Simulation summary

PBEsol predicts that fluorite-type platinum dialuminide has a unit cell volume of 205.0 Å³ and a number of formula units Z of 4. r2SCAN gives Y2TaNbN4O2 (space group Pm, #6) a unit-cell volume of 130.3 Å³ and a number of formula units Z of 1. PBE gives NaCrV2O6 (space group C2/c) a volume of the conventional unit cell (Z = 4) of 478.0 Å³. r2SCAN predicts that CsAl3 (space group I-4m2) has a conventional cell volume (24 atoms) of 672.2 Å³ and a volume per atom of 28.01 Å³. PBEsol predicts that Nb3VO10 (space group P1, #1) (remark: doubtful: it relaxed to a cell whose proportions differ from the given one's by over 8%) has a unit cell volume (14 atoms) of 187.5 Å³. r2SCAN predicts that Ca2Au3As (space group Fmmm) has a unit-cell volume (48 atoms) of 1084 Å³. PET-OMAD-S (machine-learned potential) gives TiNb (space group I4/mmm) a unit-cell volume of 270.5 Å³ and a number of atoms in the cell of 16. rSCAN gives ZrSnO4 (space group I-4m2, #119) a unit-cell volume of 168.9 Å³ and a number of formula units Z of 2. PBEsol predicts that Pb4S2SeTe (space group Cm, #8) has a unit cell volume of 548.0 Å³, a number of formula units Z of 2 and a volume per atom of 34.25 Å³. N12 gives MgZr3N (space group Pm-3m, #221) a unit cell volume of 89.71 Å³ and a number of formula units Z of 1. r²SCAN0 gives alpha-zirconium a unit cell volume of 47.36 Å³ and a number of atoms in the cell of 2. HISS predicts that Ta2W3Mo4 (space group P-3m1, #164) has a cell volume V (Z = 1) of 143.3 Å³. PBEsol predicts that Ni7PtSn8 (space group P-3m1, #164) has a unit cell volume (Z = 1) of 275.3 Å³. HSE06 gives La3NbO7 (space group Cmcm) a unit-cell volume (Z = 4) of 655.4 Å³. r²SCAN+U+rVV10 predicts that K3CoBr6 (space group P21/c) has a unit cell volume (Z = 2) of 632.6 Å³. r²SCAN+rVV10 gives BaNb3Te3 (space group P2_1/m, #11) a unit cell volume (14 atoms) of 386.3 Å³. PBEsol gives Ag2O3 (space group Fdd2) a volume of the conventional unit cell of 495.2 Å³ and a number of atoms in the cell of 40. r2SCAN gives Ho5YN6 (space group C2/m) a unit cell volume (24 atoms) of 344.2 Å³. PET-OMat-S (machine-learned potential) predicts that IrPd2NiGe2 (space group P-4m2, #115) has a unit-cell volume (Z = 1) of 89.52 Å³ and a volume per atom of 14.92 Å³. MACE-MPA-0 (machine-learned potential) gives Sr2TlInBr2Cl4 (space group P1, #1) a volume of the unit cell (10 atoms) of 367.9 Å³. r2SCAN predicts that ScTaO4 (scandium tantalate) (space group Pc, #7) has a unit cell volume (12 atoms) of 131.0 Å³. r2SCAN gives RbZnSb (space group P4/nmm, #129) a cell volume V of 186.8 Å³, a number of atoms in the cell of 6 and a volume per atom of 31.14 Å³. r2SCAN predicts that Pd3AgSn8 (space group Pm-3m) has a unit cell volume of 280.2 Å³ and a number of formula units Z of 1. r2SCAN gives Fe3NS2 (space group C2, #5) a volume of the conventional unit cell of 371.8 Å³ and a number of formula units Z of 4. r2SCAN gives Li10Ti3Si2O15 (space group Cmc21) a unit cell volume (120 atoms) of 1261 Å³. PET-MAD-S 1.6 (machine-learned potential) gives Ti4AlC2Bi (space group P-6m2, #187) a volume of the unit cell (8 atoms) of 119.7 Å³ and a volume per atom of 14.96 Å³. LDA predicts that LiH (lithium hydride) (space group Fm-3m, #225) has a volume of the unit cell of 61.09 Å³ and a number of atoms in the cell of 8. r2SCAN gives NbOsSi2 (space group Pbam, #55) a unit cell volume (Z = 12) of 694.6 Å³. PET-OMat-S (machine-learned potential) predicts that BiMnO3 (bismuth manganite) (space group R3, #146) (remark: not the ground state) has a unit cell volume (hexagonal axes, Z = 6) of 387.1 Å³ and a volume per atom of 12.90 Å³. PBEsol gives Co2Ni2Cu3 (space group Cm, #8) a unit-cell volume of 150.6 Å³ and a number of formula units Z of 2. EAM (force field) gives FeCoPd (space group Imm2, #44) a volume of the conventional unit cell of 75.98 Å³ and a number of formula units Z of 2. r2SCAN predicts that Na8As2S (space group C2/m) has a conventional cell volume (22 atoms) of 522.1 Å³.